Simulation summary

According to PET-OMat-S (machine-learned potential), Fe3Al2 (space group Fdd2) has a unit cell volume (40 atoms) of 499.7 Å³.
At the r2SCAN level, NiMn31N32 (space group I4/mmm) shows a unit cell volume (128 atoms) of 1172 Å³.
At the PET-OMat-S (machine-learned potential) level, Ta6Ni3Pt (space group Amm2) shows a volume of the conventional unit cell of 316.7 Å³ and a number of formula units Z of 2.
According to PET-MAD-S 1.6 (machine-learned potential), Li2In3Sn2Pb (space group Pmmm) has a unit cell volume (Z = 1) of 194.0 Å³ and a volume per atom of 24.25 Å³.
At the PBEsol level, La3YAl8 (space group P3m1, no. 156) shows a conventional cell volume (12 atoms) of 257.0 Å³.
According to PBE0, potassium trifluoromethoxide (KCOF3) (space group Pnma, no. 62) has a unit cell volume of 352.1 Å³, a number of atoms in the cell of 24 and a volume per atom of 14.67 Å³.
According to SG4, RbNaMg2Bi2 (space group P4mm) has a volume of the unit cell of 198.1 Å³ and a number of atoms in the cell of 6.
According to PBEsol, Th3Ru (space group Cmcm, no. 63) has a unit cell volume of 423.8 Å³ and a number of atoms in the cell of 16.
At the MACE-MPA-0 (machine-learned potential) level, Ag4CuNiIn2 (space group Pmm2, no. 25) shows a volume of the conventional unit cell (Z = 1) of 137.5 Å³ and a volume per atom of 17.18 Å³.
At the LDA level, SnSb2Se2Te2 (space group R3m, no. 160) shows a unit cell volume (hexagonal axes, Z = 3) of 602.8 Å³.
According to MACE-MPA-0 (machine-learned potential), Ti2RuPtBi2 (space group I-42d, no. 122) has a cell volume V (24 atoms) of 504.3 Å³.
According to r2SCAN+rVV10, ε-InSe (space group P-6m2) has a conventional cell volume (8 atoms) of 235.5 Å³.